DFT results

Compound	Space group	Case	Functional	Result	measured
tetragonal SrNiOS	P4/nmm	-	r2SCAN meta-GGA	shear modulus μ 27.2 GPa; modulus of elasticity in tension 73.2 GPa; Poisson's ratio (μ) 0.34; crystal density 4.69 g/cm³; B 73.8 GPa; universal elastic anisotropy index 9.8	-
rhombohedral Zr$_2$CuZn$_{16}$	R3m	-	r2SCAN meta-GGA	ρλ product along the least favorable axis 21.1 ×10⁻¹⁶ Ω m²	-
Sc4AuC3	P63/mmc	-	r2SCAN meta-GGA	bulk elastic modulus 121 GPa	-
trigonal ZrNbGeS$_6$	P3m1	-	rVV10	mean density of states in a window of roughly ±0.2 eV centred on E$_F$ 0.313 states/eV per atom; G$_{VRH}$ 25.31 GPa; VRH Young's modulus 63.30 GPa; elastic tensor component C$_{11}$ 133.6 GPa; elastic tensor component C$_{12}$ 37.38 GPa; elastic tensor component C$_{13}$ 12.98 GPa	-
NaBrO3	P213	-	PBE0	Θ$_D$ 303 K	Debye temperature = 247 K
tetragonal Pd$_2$AgAu	I4/mmm	-	r2SCAN meta-GGA	electric field gradient V$_{zz}$ at Pd -2.41 ×10²¹ V/m²; quadrupole asymmetry parameter for palladium 0.00; Pd quadrupolar coupling constant C$_Q$ (absolute value) 38.4 MHz; highest ν$_{NQR}$(Pd) 11.5 MHz; quadrupole asymmetry parameter for silver 0.00	-
orthorhombic KCoUSe$_3$	Cmcm	-	r2SCAN+rVV10 shifted to the HSE06 gap	refractive index n (λ → ∞) 2.63; high-frequency relative permittivity 6.91; optical constant n at 589 nm 3.23; static electronic birefringence 0.550; birefringence Δn at 589 nm 1.522; direct absorption onset at α = 1 μm⁻¹ 1.83 eV	-
ScPt12Sn3	P4/mmm	119Sn Mössbauer spectrum	r2SCAN meta-GGA	average isomer shift relative to CaSnO$_3$ or SnO$_2$ 1.43 mm/s	-
monoclinic Ag$_2$PF$_6$	C2/c	-	r2SCAN meta-GGA	imaginary dielectric function ε$_2$ (interband only) at 0.5 eV 0.02; imaginary dielectric function ε$_2$ (interband only) at 0.75 eV 0.00; imaginary dielectric function ε$_2$ (interband only) at 1 eV 0.00; imaginary dielectric function ε$_2$ (interband only) at 1.25 eV 0.00; imaginary dielectric function ε$_2$ (interband only) at 1.5 eV 0.00; imaginary dielectric function ε$_2$ (interband only) at 2 eV 0.00	-
tetragonal TaRh(001) slab	P4/nmm	17.9 Å thick film	HSE06 hybrid DFT	workfunction 3.43 eV	-
Mn2ZnAl	P4/mmm	-	r2SCAN meta-GGA	average Bader volume of Mn 14.4 Å3; average Bader volume of Zn 15.4 Å3; average Bader volume of Al 12.2 Å3	-
orthorhombic Y$_2$RhAu	Amm2	-	r2SCAN meta-GGA	width of the energy range where the principal components of Re ε differ in sign 0.00 eV; average interband dielectric loss factor ε″ over the 800–2500 nm band 34	-
monoclinic V$_2$RuPt$_2$	C2/m	-	r2SCAN meta-GGA	mean net atomic charge of V from Bader analysis 1.20 e; mean net atomic charge of Ru from Bader analysis -0.34 e; mean net atomic charge of Pt from Bader analysis -1.03 e	-
monoclinic ScCuZn$_{11}$	C2/m	-	r2SCAN meta-GGA	width of the energy range where the principal components of Re ε differ in sign 0.00 eV; average interband dielectric loss factor ε″ over the 800–2500 nm band 42	-
BaPtSb	P-6m2	(10-10) surface, ending in Ba over Sb	r2SCAN+rVV10	workfunction 1.94 eV	-
SmMnSi	P4/nmm	(100) surface, 3.9 Å film	PBEsol+SOC	mean density of states in a window of roughly ±0.2 eV centred on E$_F$ 3.679 states/eV per atom; maximum atom-resolved spin moment 5.512 Bohr magnetons; maximum magnitude of the site-projected orbital moment 1.883 Bohr magnetons	-
Sr2LaCo3O8	Pbcm	-	r2SCAN+U	total magnetic moment per atom 0.00 Bohr magnetons per atom	-
YBiSe3	R3m	-	r2SCAN+rVV10	average Bader volume of Y 15.4 Å3; average Bader volume of Bi 24.4 Å3; average Bader volume of Se 34.3 Å3	-
rhombohedral CoPdGeSi$_3$	R3m	-	r2SCAN-L	heat of formation -0.17 eV/atom	-
tetragonal ScMnRu$_2$	P4/mmm	-	r2SCAN meta-GGA	Sc 3d PDOS per atom integrated over occupied states 1.9; occupied Sc 3d band center relative to the Fermi level -2.24 eV; Mn 3d PDOS per atom integrated over occupied states 5.5; occupied Mn 3d band center relative to the Fermi level -2.73 eV; Ru 4d PDOS per atom integrated over occupied states 7.5; occupied Ru 4d band center relative to the Fermi level -2.11 eV	-
monoclinic Sr$_2$ZnO$_2$(SO$_4$)	P2$_1$	-	r2SCAN meta-GGA	total magnetic moment per atom 0.00 Bohr magnetons per atom	-
ferroelectric orthorhombic ZrO$_2$(100)/cubic RuGe(100) heterojunction	-	-	r2SCAN+rVV10 with HSE06 band edges	valence band lineup (ZrO$_2$ measured from RuGe) -3.77 eV; conduction band lineup (ZrO$_2$ measured from RuGe) 1.19 eV	-
orthorhombic Ba$_7$SiN$_6$	Pbcn	-	r2SCAN meta-GGA	V/N 21.5 Å3/atom	-
orthorhombic MoSb$_2$	Cmc2$_1$	-	HSE06 hybrid DFT	computed band gap with SOC 0.00 eV	-